First-principles data

Compound	Symmetry	Theory	Result
K4Fe3F12	R-3m, No. 166	r²SCAN+U	cell volume (hexagonal axes, 57 atoms) 799.1 Å³
AgC6	P6/mmm, No. 191	GFN1-xTB (tight binding)	cell volume (Z = 1) 93.11 Å³; volume per atom 13.30 Å³
AlBN2	P-6m2	r²SCAN+rVV10	unit cell volume (4 atoms) 49.05 Å³; volume per atom 12.26 Å³
Ce5Sn3	I4/mcm, No. 140	r2SCAN	volume of the conventional unit cell 1001 Å³; number of formula units Z 4; volume per atom 31.27 Å³
RbSrBeF5	P3m1, No. 156	r2SCAN	unit cell volume 115.9 Å³; number of atoms in the cell 8
Y6Si2Se3S	C2/m, No. 12	r2SCAN	unit cell volume 577.9 Å³; number of atoms in the cell 24
Ag2ZnO2	P41212	r2SCAN	unit-cell volume (20 atoms) 282.8 Å³
diiron arsenide (Fe2As)	P4/nmm, No. 129	B3LYP	volume of the conventional unit cell 91.20 Å³; number of formula units Z 2; volume per atom 15.20 Å³